First-principles data

crystal & space group & theory & remark & result \\
\hline
Rb2TaSBr5 & I4mm & rev-vdW-DF2 & - & unit cell volume (Z = 2) 571.3 Å³ \\
Pt10SnPb & Pmmm & HSE06 & - & unit cell volume (Z = 1) 193.2 Å³ \\
Ta2Ru3 & C2/m & r2SCAN & - & cell volume 154.0 Å³; number of formula units Z 2 \\
MgRh2B2 & I4/mmm & r2SCAN & - & unit cell volume (10 atoms) 116.0 Å³; volume per atom 11.60 Å³ \\
WS2 (tungsten(IV) sulfide) & P6_3/mmc & HSE06+D3 & - & cell volume (Z = 2) 100.5 Å³ \\
Rb2CuAuC4 & Pmmm & AM05 & - & unit cell volume 213.7 Å³; number of formula units Z 1 \\
AuCu2SbS4 & I-42m & HSE06 & - & cell volume (16 atoms) 334.6 Å³ \\
Y2S & P4/nmm & r2SCAN & - & cell volume V 155.2 Å³; number of atoms in the cell 6 \\
MoSe2 & P63mc & LDA & - & cell volume 114.8 Å³; number of atoms in the cell 6 \\
MnCo2Pt & P4/mmm & r2SCAN & - & unit-cell volume (Z = 1) 52.48 Å³; volume per atom 13.12 Å³ \\
TeO3 (tellurium(VI) oxide) & R-3c & r2SCAN+rVV10 & - & conventional cell volume (hexagonal axes, Z = 6) 272.4 Å³ \\
Cu2Ag6In & Immm & r2SCAN & - & volume of the unit cell (Z = 2) 297.4 Å³ \\
D022 VPt3 & I4/mmm & rev-vdW-DF2 & - & unit-cell volume 117.9 Å³; number of formula units Z 2 \\
Cs3Ca2HgF9 & P-3m1 & r2SCAN & - & unit-cell volume (Z = 1) 280.5 Å³; volume per atom 18.70 Å³ \\
sodium lithium indium oxide (NaLi4InO4) & P2/m & r2SCAN+rVV10 & - & cell volume (10 atoms) 95.20 Å³; volume per atom 9.520 Å³ \\
W2SSe3 & P3m1 & PET-MAD-S 1.6+D3(BJ) (machine-learned potential) & - & unit cell volume 119.9 Å³; number of formula units Z 1; volume per atom 19.99 Å³ \\
ruthenium palladium silicide (RuPdSi2) & Fm-3m & PBEsol+SOC & - & unit cell volume 210.1 Å³; number of formula units Z 4 \\
BaCu2GeS4 & P3_121 & revPBE & - & volume of the unit cell (Z = 3) 547.0 Å³ \\
CrVOF5 & P1 & PBE+U & - & unit cell volume 317.0 Å³; number of atoms in the cell 24 \\
calcium manganese oxide (Ca2MnO3) & Immm & PET-OMat-S (machine-learned potential) & - & unit cell volume (Z = 2) 156.7 Å³ \\
MnFe3 intermetallic & Pm-3m & r2SCAN & doubtful & volume of the unit cell 40.17 Å³; number of formula units Z 1 \\
zirconium niobium silicide (Zr2NbSi2) & P4/mbm & MACE-MPA-0 (machine-learned potential) & - & unit-cell volume (10 atoms) 176.9 Å³ \\
potassium cerium selenide (KCe2Se4) & Imma & r2SCAN+rVV10 & - & volume of the conventional unit cell 926.5 Å³; number of formula units Z 4 \\
Ba6BiB3S12 & P2_1/c & BLYP & it relaxed far from the starting structure & unit cell volume (88 atoms) 2519 Å³ \\